r²SCAN predicts that shandite-type Sn2Ni3S2 (R-3m) has an imaginary dielectric function ε2 (interband only) at 0.5 eV of 57, an imaginary dielectric function ε2 (interband only) at 0.75 eV of 34, an imaginary dielectric function ε2 (interband only) at 1 eV of 25, an imaginary dielectric function ε2 (interband only) at 1.25 eV of 25, an imaginary dielectric function ε2 (interband only) at 1.5 eV of 21 and an imaginary dielectric function ε2 (interband only) at 2 eV of 16.
r²SCAN gives monoclinic chromium trichloride a formation enthalpy of -1.5 eV/atom. As measured, CrCl3 (C2/m) has a formation enthalpy of -136.2 kcal/mol (violet form).
r2SCAN+U+rVV10 shifted to the HSE06 gap gives Au2MnI4 (I-42m) a calculated blueshift of the absorption onset from the bandgap of 0.03 eV, an energy at which direct absorption first reaches 10 per micrometre of 3.20 eV, a coefficient of direct absorption for 589 nm light of 0.00 per μm and a theoretical maximum power conversion efficiency of a 0.5 μm thick solar cell from direct absorption of 17.3 %.
r2SCAN+U gives FeCuNa2O4 (P2/m) a formation enthalpy of -1.5 eV/atom.
MACE-MPA-0+D3(BJ) (machine-learned potential) gives potassium metagallate (Pna21) (with the lattice vectors of KAlO2) a lowest Γ-point phonon frequency excluding acoustic modes (imaginary reported as negative) of 46.63 1/cm.
HSE06@PBE gives ordered In0.125Ga0.875Se0.875S0.125 (P3m1) (at 3 GPa) a calculated direct gap Eg,dir of 1.663 eV.
r²SCAN gives La2ScPt4Zn3 (P-4m2) (remark: metallic, and in good metals electrons carry most of the heat) a ratio of bulk modulus to shear modulus of 4.08, a longitudinal acoustic velocity of 3.72 km s⁻¹, a speed of sound (transverse waves) of 1.60 km s⁻¹, an average speed of sound of 1.81 km s⁻¹, a Debye temp. of 198 K and a glass limit of κ_lat of 0.52 W/m·K.
r²SCAN predicts that Rh4ScLa2Sb3 (P-4m2) has a PDOS(EF) of lanthanum 5d orbitals per eV per atom of La of 0.76, a PDOS(EF) of lanthanum 4f orbitals per eV per atom of La of 0.089, a PDOS(EF) of scandium 3d orbitals per eV per atom of Sc of 0.79, a PDOS(EF) of rhodium 4d orbitals per eV per atom of Rh of 0.51, a PDOS(EF) of antimony 5s orbitals per eV per atom of Sb of 0.025 and a PDOS(EF) of antimony 5p orbitals per eV per atom of Sb of 0.37.
r²SCAN predicts that GaNiTa4 (P4/mcc) has an average interband ε₂ between 800 and 2500 nm of 40.
r2SCAN+U predicts that GaCrGeO6 (P42nm) has an average volume of gallium atoms by Bader partitioning of 6.7 Å3, an average volume of chromium atoms by Bader partitioning of 6.3 Å3, an average volume of germanium atoms by Bader partitioning of 6.0 Å3 and an average volume of oxygen atoms by Bader partitioning of 11.1 Å3.
r2SCAN+rVV10 gives In3YSe4 (R-3m) an average self-force constant of Y of 120 N/m, an average self-force constant of In of 43 N/m and an average self-force constant of Se of 72 N/m.
HSE06 predicts that ordered ScIr2Sn0.5Ge0.5 (P4/nmm) ((2,2) superlattice) (remark: doubtful: it includes the strain energy of another functional's geometry) has a formation enthalpy of -0.9 eV/atom.
r²SCAN gives CrRhIr2 (Amm2) a DOS at the Fermi level (SOC included) of 0.86 per eV per atom and an E_coh (SOC) of 5.57 eV/atom.
r²SCAN predicts that ScLiSeTe (P3m1) has a calculated direct gap Eg,dir of 1.737 eV.
r²SCAN gives CuCd2V2O8 (P-1) an electron DOS effective mass of 14 m₀, a Nc at 300 K of 1.3e+21 cm⁻³, a gap to the next-higher conduction band in the same spin channel of 0.98 eV, a mh* of 12 m₀, an effective hole mass for density of states calculations of 11 m₀ and an effective density of states for holes at T = 300 K of 8.8e+20 cm⁻³.
r2SCAN+rVV10 predicts that the Mössbauer hyperfine parameters of 119Sn in SnZnMgSe4 (I-4) has a δ(Sn) relative to CaSnO3 or SnO2 of 1.58 mm/s, a QS(Sn) of 0.05 mm/s, a Vzz(Sn) of -0.59 ×10²¹ V/m² and a ηQ(Sn) of 0.00.
HSE06 predicts that Y(Ca)-H(i) in calcium difluoride (Fm-3m) (remark: the host may rearrange around Y_Ca–H_i(-2); the host may rearrange around Y_Ca(-1)) has a binding energy of the complex (Y(Ca)[-1] + H(i)[-1] → (Y(Ca)-H(i))[-2], positive if bound) of -0.05 eV.
r²SCAN gives La2Rh2In (P4/mbm) a surface energy of the most stable facet and termination of 0.60 J/m^2 and a work function of the most stable termination of the lowest-energy surface of 2.75 eV.
r²SCAN predicts that KSnSO4F (P-1) has a stiffness coefficient c45 of 0.7 GPa, a stiffness coefficient c46 of -3.6 GPa and a stiffness coefficient c56 of 2.4 GPa.
r²SCAN gives Ir6FeMn (P4/mmm) a shear modulus μ of 163 GPa, a Young's modulus (Y) of 413 GPa, a Poisson's ratio of 0.27, a crystallographic density Dx of 18.9 g/cm3, a bulk modulus −V(∂P/∂V) of 295 GPa and a universal anisotropy index A^U of 0.56.
the study of a defect (r2SCAN, against HSE06's band edges) gives interstitial Cu in Ga8SbAs7 (F-43m) a formation energy of the defect with the Fermi level at mid-gap, under growth conditions that favour it of 1.47 eV and a ΔEf of the interstitial (EF at mid-gap, μ of the pure element) of 1.47 eV.
SevenNet-l3i5 (machine-learned potential) gives InSr3O (Pm-3m) ((001) biaxial strain, ε∥ = +2%, ε⊥ = 0) a lowest Γ-point phonon frequency excluding acoustic modes (imaginary reported as negative) of 66.85 1/cm.
TPSS predicts that CrV6Ge (Pm-3) (at 9 GPa) has a density of states N(E) averaged over approximately EF ± 0.2 eV of 0.792 states/eV per atom.
r²SCAN gives Zn2PdSr2 (C2/m) a Vzz(Pd) of -4.67 ×10²¹ V/m², a ηQ(Pd) of 0.52, a Pd quadrupolar coupling constant CQ (absolute value) of 74.5 MHz and a frequency of the uppermost Pd NQR line of 21.3 MHz.
r2SCAN+rVV10 predicts that VTa3Se6 (P6322) (remark: the magnetic order is undecided) has a net magnetization of 0.0 μB per atom.
r²SCAN gives Al2Rh2CoFeHf2 (P-4m2) a mean Bader charge on hafnium atoms of 1.59 e, a mean Bader charge on iron atoms of -0.91 e, a mean Bader charge on cobalt atoms of -0.92 e, a mean Bader charge on rhodium atoms of -2.22 e and a mean Bader charge on aluminum atoms of 1.54 e.
r2SCAN+U+rVV10 gives PdFe2TlCl8 (C2/m) an average volume of thallium atoms by Bader partitioning of 32.0 Å3, an average volume of iron atoms by Bader partitioning of 11.1 Å3, an average volume of palladium atoms by Bader partitioning of 20.8 Å3 and an average volume of chlorine atoms by Bader partitioning of 29.5 Å3.
PBEsol + SOC gives Pd3Te2 (Cmcm) an unscreened plasma frequency of 4.5 eV, an RMS Fermi speed of 0.51 ×10⁶ m/s, a N_↑(EF) + N_↓(EF) of 0.57 per eV per atom, a λep of 0.71, a transport EPC parameter of 0.71 and a phonon energy at 50% of the integrated transport EPC strength λtr of 9.2 meV.
HSE06 gives the (10-10) surface of Ca2RhAl3 (P63/mmc) (14.4 Å film) a calculated energy gap of 0.0 eV.
isotropic Eliashberg theory in r2SCAN gives BeRhSr (P4/nmm) a superconducting transition temperature from isotropic Eliashberg theory of 0.0 K.
r²SCAN predicts that caesium metavanadate (Pbcm) has a net magnetization of 0.0 μB per atom.
r2SCAN+U gives FeCaTeO6 (P312) a band-gap shift per unit pressure of -0.2 meV/GPa, a calculated hydrostatic deformation potential of the gap (dE_g/dlnV) of 0.02 eV, a calculated derivative of the smallest direct gap with respect to ln V of -0.17 eV, a fractional change in magnetic moment per fractional change in volume of 0.15 and a bulk modulus −V(∂P/∂V) of 97.6 GPa.